A (11-20) slab of GaNiHf in P-62m, #189 (spin polarisation off) was studied in r2SCAN, where its γ_surf equals 2.22 J/m2.

Within r2SCAN+rVV10, YOF(0001) with a NbAs(101) overlayer (remark: this method failed a lab check: work of separation) is found to have a work of separation W_sep of 0.62 J/m2.

FeTaTi3 in C2/m, #12 was studied in r2SCAN, where its atomic volume equals 15.7 Å³ per atom.

Within r2SCAN+rVV10, C10H12Cl2N2Si in C2/c, #15 is found to have a stiffness matrix element C46 of 0.4 GPa.

PbSrNa2I6 in R3, #146 was studied in r2SCAN, where its calculated Eg equals 3.78 eV.

Fm-3m YB12(110) on F-43m SiC(110) was studied in r2SCAN+rVV10 (remark: this method failed a lab check: work of separation), where its work of separation W_sep equals 4.15 J/m2.

VNbC2 in P4/mmm, #123 (superlattice, 1/1 stacking) was studied in MS2, where its DOS within ~0.4 eV of EF equals 0.496 states/eV per atom.

Ta2SrBa3O9 in P63/m, #176 was studied in r2SCAN, where its effective mass of holes in the a–b plane equals 9.5 m_0 and its c-axis hole effective mass equals 30 m_0.

Within r2SCAN with HSE06 band edges, the oxygen self-interstitial in potassium beryllium phosphate in Pna21, #33 is found to have a ZPL of the conduction-band-to-defect transition (initial charge state 0) of 3.84 eV and a relaxation energy for electron capture in charge state 0 of 4.47 eV.

AlInCu2Te4 in I-42m, #121 (calculated at 600 K) was studied in r2SCAN+rVV10, where its median free path of the heat carriers equals 86 nm, its median heat-carrier speed equals 2.0 km/s and its thermal-conductivity-weighted median phonon lifetime equals 41 ps.

Within r2SCAN, Cs2NpO10S2 in P21/c, #14 is found to have a hull distance of 0.0 meV/atom, an energy of cohesion of 4.87 eV/atom, a density ρ of 4.42 g/cm^3 and an energy of formation including the spin-orbit interaction of -2.202 eV/atom.

Within r2SCAN+rVV10, Be2ZnCs2Te4 in Ibam, #72 is found to have a bulk modulus B of 25 GPa.

Within r2SCAN, CuGa2Se3S in P1 is found to have an average Bader charge of Cu of 0.53 e, an average Bader charge of Ga of 1.11 e, an average Bader charge of Se of -0.64 e and an average Bader charge of S of -0.84 e.

zircon-type bismuth vanadium tetraoxide was studied in r2SCAN, where its Fröhlich coupling constant α for electrons equals 4.69, its polaron binding energy E_pol (electron) equals 239 meV, its Fröhlich electron-phonon coupling parameter for holes equals 2.95, its E_bind of the hole polaron equals 147 meV, its polaron-renormalized hole effective mass equals 1.7 m_0 and its mean energy of the longitudinal polar phonons equals 49 meV.

Zn2Au2Sc in I4/mmm, #139 was studied in r2SCAN, where its g(EF) equals 0.37 per eV per atom.

Within r2SCAN, RuV2 in I4/mmm, #139 is found to have a formation energy from the elements of -0.38 eV/atom.